Calculated properties

Ti<sub>3</sub>ReCo<sub>2</sub> (No. 123) | hybrid DFT (HSE06) | unit cell volume (6 atoms): 81.49 Å³
TiO<sub>2</sub>(B) | GFN1-xTB (tight binding) | unit cell volume (24 atoms): 253.8 Å³
CuScSe<sub>2</sub> (No. 122) | SG4 | unit cell volume (16 atoms): 376.6 Å³
Na<sub>2</sub>BaU<sub>2</sub>O<sub>7</sub> (No. 139) | r2SCAN+U | unit cell volume (24 atoms): 382.1 Å³
Hf<sub>3</sub>Pt<sub>2</sub>NiSi<sub>3</sub> (No. 156) | SCAN | unit cell volume: 155.8 Å³ | number of atoms in the cell: 9
WAs<sub>2</sub>Te<sub>2</sub> (No. 160) | r2SCAN+D4 | unit cell volume (hexagonal axes, 15 atoms): 388.4 Å³
hexagonal MnPtGa (No. 194) | MACE-MPA-0 (a learned potential that was trained on PBE), at its own relaxed structure and not DFT's | unit cell volume (6 atoms): 90.48 Å³ | volume per atom: 15.08 Å³
CdCo<sub>2</sub>P<sub>2</sub> (No. 139) | vdW-DF3-opt1 | unit cell volume (10 atoms): 132.1 Å³
Zr4Al5B3 (P-6m2) | DFT (r2SCAN) | unit cell volume: 182.6 Å³ | number of formula units Z: 1 | volume per atom: 15.21 Å³
SbH (No. 39) | HSE06+D3(BJ) | unit cell volume (8 atoms): 146.8 Å³
(NH4)3CsGe4Br12 (R3) | r2SCAN+rVV10 | unit cell volume (hexagonal axes, 96 atoms): 2046 Å³
MoOCl<sub>2</sub> (No. 12) | r2SCAN+rVV10 | unit cell volume: 303.0 Å³ | number of formula units Z: 4
Mg2SnPF3 (P4/mmm) | SevenNet-l3i5 (machine-learned potential) | unit cell volume (Z = 1): 125.0 Å³
A15 Nb<sub>3</sub>Sn (No. 223) | HSE06+D3 | unit cell volume (8 atoms): 140.4 Å³ | volume per atom: 17.55 Å³
Ta8Ru3Cd (P4/mmm) | DFT (r2SCAN) | unit cell volume: 204.8 Å³ | number of atoms in the cell: 12 | volume per atom: 17.06 Å³
ZnAl<sub>2</sub>P<sub>2</sub>I<sub>2</sub> (No. 5) | DFT (PBE) | unit cell volume (14 atoms): 398.9 Å³